Simulation summary

r²SCAN+rVV10 run on Ag3SnCl8 in C222, #21 finished: net magnetization = 0.02 μB per atom